- CdTe0.5625S0.4375–GaSb heterointerface on a (110) GaSb substrate: HSE06+SOC valence-band offset (CdTe0.5625S0.4375 minus GaSb) -0.999 eV, theoretical band gap Eg of CdTe0.5625S0.4375 1.251 eV, theoretical band gap Eg of GaSb 0.593 eV
- MnFe3 (I4/mmm): r²SCAN formation energy from the elements 0.12 eV atom⁻¹
- amorphous (ZnO)0.69(In2O3)0.129(SnO2)0.14(Ga2O3)0.041: r²SCAN with HSE06's shift (remark: a learned potential made the glass) n (λ = 633 nm) 2.077
- Al3Sc (111)/N-terminated ε-TaN-type TaN (11−21) stack: r²SCAN+rVV10 (remark: this method failed its lab check) ideal work of separation (W_sep) 2.47 J/m^2, work of adhesion Wad (at most 2γ_metal) 2.47 J/m^2, equilibrium contact angle 50 deg
- Rb3Ac2PuTe6 (C2/m): r²SCAN+rVV10 local magnetic moment on Pu 4.99 Bohr magnetons
- Mg6ZnO7 (No. 139), ε_biax = +0.8% in the (110) plane: r²SCAN strain along the (110) plane normal -0.534 %
- WNi6Au (No. 123): r²SCAN asymmetry parameter η of the W EFG tensor 0.00
- La2Pd4GaSb3 (P-4m2): r²SCAN N_5d(EF) of La in states/(eV·La atom) 0.53, N_4f(EF) of La in states/(eV·La atom) 0.11, N_4d(EF) of Pd in states/(eV·Pd atom) 0.24, N_4s(EF) of Ga in states/(eV·Ga atom) 0.13, N_4p(EF) of Ga in states/(eV·Ga atom) 0.34, N_5s(EF) of Sb in states/(eV·Sb atom) 0.039
- B2AsSb (No. 160), ε_biax = +0.8% in the (0001) plane: sX-LDA theoretical energy band gap 1.00 eV
- Zr5AlSn3 (P63/mcm): r²SCAN a-axis resistivity at room temperature 140 μΩ cm, c-axis resistivity at room temperature 34 μΩ cm
- Ho3As2S (No. 71): r²SCAN bulk modulus B0 91 GPa
- HfTiPd2W2 (Imm2), +0.75% uniaxial strain along [010]: rev-vdW-DF2 DOS within ~0.2 eV of EF 1.086 states/eV per atom, total energy per atom referenced to zero strain 0.864 meV per atom, uniaxial tensile stress (negative in compression) 1.891 GPa
- MoIr2Co (No. 40): PBEsol DOS within ~0.4 eV of EF 0.801 states/eV per atom, largest single-site spin moment (m_max) 0.000 Bohr magnetons
- Rb2VSe3 (No. 63): r²SCAN+rVV10 density 4.14 g/cm3, ΔE vs. competing phases 25 meV per atom, crystal binding energy relative to isolated atoms 3.68 eV atom⁻¹
- Fe3P (I-4): r²SCAN magnetic moment 1.74 μB per atom; vs experimental value: saturation moment per atom = 1.38 μB
- C22H24N2NiO8 (No. 2): r²SCAN+rVV10 μ0M 0.048 T
- Ba6Te2Se3S (No. 12), at a temperature of 600 K: r²SCAN+rVV10 wavenumber below which vibrational modes carry 50% of the heat current 36 cm-1, wavenumber below which vibrational modes carry 90% of the heat current 77 cm-1
- PbMg(CO3)2 (No. 148): r²SCAN electron density-of-states effective mass 4.8 m0, effective density of states for electrons at room temperature 2.7e+20 cm⁻³, energy separation between the two lowest conduction bands 0.77 eV, valence-band hole effective mass 4.3 m0, effective hole mass for density of states calculations 16 m0, effective density of states in the valence band at room temperature 1.6e+21 cm⁻³
- Ta2PdSe4S2 (No. 12): r²SCAN+rVV10 plasma frequency 1.63 eV, Fermi velocity vF (rms) 3.74 ×10⁵ m/s, bulk resistivity × electron mean free path 81.6 ×10⁻¹⁶ Ω m², ωp,min 0.36 eV, largest principal plasma frequency 2.63 eV, ρλ along the most favorable axis 32.7 ×10⁻¹⁶ Ω m²
- tetragonal pentamolybdenum trisilicide: r²SCAN negative of the reaction energy (−ΔEr) with solid S 1.31 eV per S atom, mass of S taken up in step 1 relative to initial sample mass 39.8 %
- Ag3AuSe3 (No. 2): r²SCAN first-neighbor distance r(Au–Se) 2.44 Å, first-neighbor distance r(Ag–Se) 2.55 Å
- lead diselenide (No. 12): r²SCAN and r²SCAN+rVV10 (remark: has imaginary modes) optical permittivity ε_opt 11.3, refractive index 3.36, birefringence 0.519, normal-incidence reflectivity from ε∞ 0.293, αe 16.6 Å³ per formula unit, highest polar LO phonon frequency 146 cm-1
- C20H15ClN2O (P-1): r²SCAN+rVV10 first-neighbor distance r(H–N) 1.02 Å, first-neighbor distance r(C–H) 1.08 Å, first-neighbor distance r(C–O) 1.22 Å, first-neighbor distance r(C–N) 1.35 Å, nearest-neighbour C–C distance 1.37 Å, first-neighbor distance r(H–Cl) 1.98 Å
- FeCo3Pt4 (No. 51): r²SCAN theoretical electronic band gap Eg with SOC included 0.00 eV